Calculated properties

Formula & Symmetry & System & Theory & Result \\
\hline
AmP & Fm-3m & - & r²SCAN & formation energy relative to the convex hull 0.0 meV atom⁻¹; cohesive energy per atom 4.18 eV atom⁻¹; total DOS at the Fermi energy 1.26 per eV per atom; bare linear specific-heat coefficient γb 5.94 mJ/(mol K²); ρ_calc 9.42 g cm⁻³; SOC-corrected formation energy -1.442 eV atom⁻¹ \\
RhNi4 & I4/mmm & (110) surface, 3.6 Å film & PBEsol+DMFT & Sommerfeld coefficient γ 97.60 mJ/(mol K²) \\
MoTa & Fd3̄m & - & PBEsol+DMFT & Sommerfeld coefficient γ 3.660 mJ/(mol K²) \\
Ga₂Co₃V & P4/mmm & (110) surface, 5.7 Å film & PBEsol+DMFT & Sommerfeld coefficient γ 43.608 mJ/(mol K²) \\